* monoclinic Fe2CaI8 in C2/m, no. 12: r2SCAN unit cell volume 974.6 Å³, number of formula units Z 2
* monoclinic Sc3Na2KSe6 in Cm, no. 8: PBEsol unit cell volume (24 atoms) 570.4 Å³
* orthorhombic NbTaAsP in Imm2, no. 44: PET-OMat-S (machine-learned potential) unit cell volume (8 atoms) 135.2 Å³
* orthorhombic NiPtCo2 in Cmmm, no. 65: EAM (force field) unit cell volume 94.06 Å³, number of atoms in the cell 8
* monoclinic TiSeS4 in P2/m, no. 10: rev-vdW-DF2 unit cell volume (6 atoms) 120.9 Å³
* tetragonal Al4Nb in I4/m, no. 87: r2SCAN unit cell volume (Z = 2) 160.4 Å³
* BaSrCa2Cu in P4/mmm: rMS-RPBEl unit cell volume (Z = 1) 223.1 Å³
* orthorhombic ZnPdIr2Mg2Y3 in Amm2, no. 38: r2SCAN unit cell volume 362.9 Å³, number of atoms in the cell 18
* tetragonal SeO2 (selenium dioxide) in P41212, no. 92: PBE unit cell volume 193.8 Å³, number of atoms in the cell 12
* InGa3Sb3As in Pmn21: r2SCAN+rVV10 unit cell volume (16 atoms) 452.2 Å³
* Nb4WMo3 in P4/mmm: r2SCAN unit cell volume 133.8 Å³, number of formula units Z 1
* hexagonal AlNb12Si5C6 in P-62m, no. 189: r2SCAN unit cell volume (Z = 1) 335.9 Å³